First-principles data

crystal; space group; theory; remark; result
isoferroplatinum (FePt₃); -; WC; not the ground state; magnetic moment per formula unit 4.32 μB
Hf₂La₂O₅S₂; I4/mmm, #139; r2SCAN; -; total magnetic moment per formula unit 0.00 μB
rutile MnF2; P42/mnm; HSE06+D3; "D3 may have made this false; in its own antiferromagnetic order"; total magnetic moment per formula unit 0.00 μB
AlCo₈Nb₃; R3m, #160; r2SCAN; -; net moment 11.46 μB/formula unit
VBiN₂F₂; Cmmm, #65; LDA; another spin order may be lower; magnetic moment 0.96 μB/formula unit
VAu3; P63/mmc; PBEsol+SOC; -; total spin moment 0.00 μB/formula unit
Ni₄GeSi; Pmn2₁, #31; r2SCAN; -; magnetic moment per formula unit 0.00 μB
RuCa₃NaO₆; R-3c, #167; r2SCAN; -; magnetic moment 0.00 μB/formula unit